Computed values

- orthorhombic BeSiN2 in Pna21, holes: PBEsol on HSE06 bands (remark: Along at least one direction, the mobility isn't converged) drift mobility at 300 K 76 cm²/(V s), weighted mobility at 300 K 250 cm²/(V s), diffusion coefficient at 300 K 2.0 cm²/s, momentum relaxation time at 300 K 68 fs, conductivity mass at 300 K 1.6 m_e, density of states mass of all valleys at 300 K 2.2 m_e